Co2SiO4 (space group Pmn21) was studied in r2SCAN+U, where its volume of the conventional unit cell (14 atoms) equals 179.1 Å³.
Ti7Nb2Si2C8 (space group P-3m1) was studied in r²SCAN, where its unit cell volume equals 214.7 Å³ and its number of atoms in the cell equals 19.
BiAlO3 (space group Pcca) was studied in HSE06, where its volume of the unit cell (Z = 4) equals 267.3 Å³.
Within PBEsol, ordered Sn0.1Ge0.3Si0.6 (space group Imm2) is found to have a volume of the unit cell (20 atoms) of 440.1 Å³.
Within GFN1-xTB (tight binding), Al5PAs4 (space group I-4m2) is found to have a unit cell volume of 431.8 Å³, a number of formula units Z of 2 and a volume per atom of 21.59 Å³.
Within r2SCAN+rVV10, Pb3Sn2Se2Te3 (space group Imm2) is found to have a conventional cell volume of 623.6 Å³ and a number of formula units Z of 2.
VMoGe3As (space group Cm) was studied in MACE-MPA-0 (machine-learned potential), where its cell volume V (24 atoms) equals 367.5 Å³.
CaAg2Se4 (space group I41/a) was studied in r²SCAN, where its cell volume equals 689.5 Å³, its number of formula units Z equals 4 and its volume per atom equals 24.63 Å³.
Within r2SCAN+rVV10, CsNbMo2S3 (space group P21/m) is found to have a cell volume of 333.5 Å³, a number of atoms in the cell of 14 and a volume per atom of 23.82 Å³.
AlTa2O6 (space group P42/mnm) was studied in r2SCAN+rVV10, where its unit cell volume equals 191.5 Å³ and its number of atoms in the cell equals 18.
ReGaSi (space group P4/nmm) was studied in r²SCAN, where its volume of the conventional unit cell equals 81.62 Å³ and its number of formula units Z equals 2.
Within r²SCAN, Mn4FeAl8 (space group Immm) is found to have a cell volume V (26 atoms) of 357.5 Å³.